| Crystal | Symmetry | System | lab value | Method | Result |
|---|---|---|---|---|---|
| mercury gallium selenide HgGa2Se2 | #166 | holes | - | HSE06+SOC | S at carrier concentration 1e+18 cm⁻³ and T = 600 K 562 uV/K; S at carrier concentration 1e+19 cm⁻³ and T = 600 K 365 uV/K; S at carrier concentration 1e+20 cm⁻³ and T = 600 K 182 uV/K; S at carrier concentration 1e+21 cm⁻³ and T = 600 K 90 uV/K |
| Au-Zn-Pb compound AuZn2Pb | #123 | - | - | DFT (r2SCAN) | formation energy from the elements 0.04 eV per atom |
| barium mercury sulfide Ba2HgS3 | #62 | - | density 5.65 g/cm³ (orthorhombic, X-ray density) | r2SCAN+rVV10 | crystal density 5.67 g/cm^3; signed distance to the hull of all other phases (positive above) -7 meV per atom; E_coh 4.16 eV per atom |
| Co2RhNi3Mg6 | Immm | - | - | DFT (PBEsol) | elastic Debye temperature θ_D 446.8 K |
| calcium hafnium oxide Ca2HfO4 | #55 | interstitial H | - | r2SCAN with HSE06 band edges | E(1−/1+) - E_VBM 3.46 eV; E_CBM - E(1−/1+) 2.00 eV |
| Ge5F12 | #14 | - | - | r2SCAN+rVV10 | heat capacity per unit mass at constant volume and 298 K 0.611 J g⁻¹ K⁻¹ |
| Ni2FeSe4 | C2/m | - | - | DFT (r2SCAN) | minimum Ni–Se interatomic distance 2.42 Å; minimum Fe–Se interatomic distance 2.50 Å |
| FeIrO4 | P2/c | - | - | r2SCAN+U | DOS(E_F) (with SOC) 0.41 per eV per atom |